First-principles data

Calculations on tetragonal LiAgMgGeTe4 in I-4 with Meep, on r2SCAN with the gap of HSE06 yield a wire-grid extinction ratio at 248 nm of 50.5 dB and a wire-grid transmittance at 248 nm of 42 %.
Calculations on cubic Cs2ReI6 in Fm-3m with r2SCAN+rVV10 yield an energy above hull of 0.0 meV/atom, a cohesive energy of 2.93 eV/atom, a density of 5.44 g/cm³ and a formation energy with spin-orbit coupling of -0.878 eV/atom.
Calculations on a chemically disordered alloy of BaZr0.2Si0.8(PO4)2 in C2/m with r²SCAN yield a formation energy of -2.87 eV per atom.
Calculations on the interface between Rh(001) and C(0001) (graphite type) with r2SCAN+rVV10 (remark: this method failed its lab check) yield a work of separation of 1.09 J/m², a work of adhesion (at most twice the metal's surface energy) of 1.09 J/m² and a contact angle of 130 degrees. As measured, Rh on C (graphite) has a work of adhesion of 3.185 J/m² (2273 K, liquid metal, carbon-free melt, non-equilibrium contact).
With r²SCAN, we obtain for monoclinic ZrTi2Ni3PdAs4 in Pm an electrons per atom (filled shells, Pd 4d) of 9.2, a band centre from the Fermi level (filled shells, Pd 4d) of -3.91 eV, an electrons per atom (filled shells, As 4s) of 1.6, a band centre from the Fermi level (filled shells, As 4s) of -12.21 eV, an electrons per atom (filled shells, As 4p) of 3.8 and a band centre from the Fermi level (filled shells, As 4p) of -4.38 eV.
Calculations on triclinic Bi14WO24 in P1 with r2SCAN + spin-orbit coupling yield a valence spin splitting of 51 meV, a conduction spin splitting of 18 meV and a conduction spin splitting coefficient α of 0.20 eV Å.
Calculations on orthorhombic TaW3 in Immm with SevenNet-0 (machine-learned potential) yield a lowest optical phonon at the zone centre (negative if imaginary) of 76.22 cm⁻¹.
With r²SCAN, we obtain for NbMnFeGa in F-43m a log moment slope with log volume of 0.98 and a hydrostatic bulk modulus of 142 GPa.
Calculations on tetragonal BaPt2S3 in P41212 with r2SCAN shifted to the HSE06 gap yield a refractive index at 589 nm (across c) of 3.21 and a refractive index at 589 nm (along c) of 3.14.
With r2SCAN+rVV10, we obtain for the (0001) surface plane of hexagonal CsY2Te3 in P-6m2 a surface energy of 0.44 J/m².
With r²SCAN, we obtain for monoclinic SrAlSn2 in P21/m a reflectance (450 nm) of 59 %, a reflectance (550 nm) of 53 %, a reflectance (633 nm) of 48 % and a reflectance (650 nm) of 47 %.
With r²SCAN, we obtain for monoclinic Y2Mg2Cu3 in C2/m a nearest neighbours (Cu–Cu) of 2.39 Å, a nearest neighbours (Mg–Cu) of 2.58 Å and a nearest neighbours (Y–Cu) of 2.72 Å.
Calculations on Ti6HfSiC4 in P-6m2 (on the lattice of Ti6AlSiC4) with HSE12s yield a computed band gap of 0.00 eV.
With r²SCAN, we obtain for tetragonal Ni8Sb in I4/mmm an elastic constant (C11) of 337 GPa, an elastic constant (C12) of 106 GPa, an elastic constant (C13) of 158 GPa, an elastic constant (C33) of 280 GPa, an elastic constant (C44) of 110 GPa and an elastic constant (C66) of 46.8 GPa.
Calculations on Ga4SnS7 in Pc with r²SCAN yield a largest longitudinal e of 0.25 C/m², a largest longitudinal d of 5.1 pC/N, a largest shear d of 7.1 pC/N, a size of hydrostatic d of 2.7 pC/N, a largest longitudinal g of 26.7 mV m/N and a largest thickness coupling k2 of 0.5 %.
Calculations on rhombohedral BiMgFe2O6 in R3 with r2SCAN+U yield a site moments (Bi) of 0.09 μB.